Task: estimate the r2SCAN+rVV10 result for monoclinic F₇KSb₂ (P2₁/c).
Answer: bulk over shear modulus 2.47, longitudinal sound speed 3.13 km/s, transverse sound speed 1.61 km/s, mean sound speed 1.80 km/s, Debye temperature 213 K and minimum lattice thermal conductivity 0.56 W/(m K)

Q: What does r2SCAN give for rhombohedral C₅MoTi₄ (R3̄m) (remark: metallic, and in good metals electrons carry most of the heat)?
A: The bulk over shear modulus is 1.36, the longitudinal sound speed is 9.91 km/s, the transverse sound speed is 6.03 km/s, the mean sound speed is 6.66 km/s, the Debye temperature is 916 K and the minimum lattice thermal conductivity is 2.6 W/(m K).

Q: What does r2SCAN give for monoclinic CGe₂Ru₂Y₂ (C2/m) (remark: metallic, and in good metals electrons carry most of the heat)?
A: The bulk over shear modulus is 1.96, the longitudinal sound speed is 5.40 km/s, the transverse sound speed is 2.97 km/s, the mean sound speed is 3.31 km/s, the Debye temperature is 380 K and the minimum lattice thermal conductivity is 0.94 W/(m K).

Task: estimate the r2SCAN result for monoclinic HK₃O₈S₂ (C2/c).
Answer: bulk over shear modulus 1.95, longitudinal sound speed 4.33 km/s, transverse sound speed 2.39 km/s, mean sound speed 2.66 km/s, Debye temperature 329 K and minimum lattice thermal conductivity 0.87 W/(m K)